VO2 (#2), temperature: 300 K / r2SCAN+U / cubic anharmonic force as a percentage of the harmonic force at classical thermal displacements 15 / percentage contribution of four-phonon processes to the scattering of heat-carrying phonons 11 / percent of lattice heat conduction due to interband phonon tunneling 16
SrZn3 (#59) / r²SCAN / formation energy from the elements -0.23 eV/atom
Cs3GdF6 (#87) / r²SCAN / average net Bader charge per Cs atom 0.92 e / average net Bader charge per Gd atom 2.30 e / average net Bader charge per F atom -0.84 e
Na5CuO2Te (#123) / r²SCAN / distance to the convex hull 0.0 meV/atom / cohesive energy 3.14 eV/atom / density ρ 3.06 g/cm3 / formation energy E_f calculated with spin–orbit coupling (SOC) -1.223 eV/atom
CsHoCdTe3 (#63), praseodymium-on-cadmium substitution (Pr_Cd) / HSE (remark: 4f levels left out) / (+/0) donor level above the valence band 1.66 eV / (+/0) donor level below the conduction band 0.53 eV / (0/−) acceptor level above the valence band 2.09 eV / (0/−) acceptor level below the conduction band 0.10 eV
Pb7S5Se2 (#2), neutral vacancy on the lead sublattice (V_Pb) (site 2 of 4), 28 atoms/cell / r²SCAN / computed widest band gap in the vicinity of the Fermi level 0.967 eV / computed ε(lowest unoccupied) − ε(highest occupied) 0.000 eV
ZnIn2TeSe3 (P1), holes / HSE06+SOC / max. power factor/τ (T = 300 K) 5.5 ×10¹⁰ W/(m K² s) / max. power factor/τ (T = 600 K) 19 ×10¹⁰ W/(m K² s) / max. power factor/τ (T = 900 K) 34 ×10¹⁰ W/(m K² s)
Cd4SnGeO8 (C2/m) / GGA-PBEsol (remark: without LO-TO splitting) / top zone-centre optical mode 614 cm^-1